Calculated properties

Ba3ZrNb2O9 (space group P4/mmm) / PBEsol / volume of the unit cell (15 atoms): 208.0 Å³